[r2SCAN+rVV10] I4/mmm Ba4As2O(001) on F-43m AlP(110): work of separation per unit area = 0.58 J m-2, shortest distance across the interface = 2.50 Å, interfacial dipole = -1.79 eV
[r2SCAN+rVV10] cubic TaN (100)/Y₅Si₃ (101̄0) stack: work of separation per unit area = 2.25 J m-2, shortest distance across the interface = 2.41 Å, work function difference (TaN minus Y₅Si₃) = 0.51 eV